Calculated properties

Crystal	Space group	Theory	Principal EFG component V_zz at the V site [×10²¹ V/m²]	V quadrupolar asymmetry parameter η_Q	V NQCC (absolute value) [MHz]	Position of the highest-frequency peak in the vanadium NQR spectrum [MHz]
triclinic C₁₄H₁₃N₂O₆V	P1̄	r²SCAN+rVV10	-3.84	0.10	4.83	1.03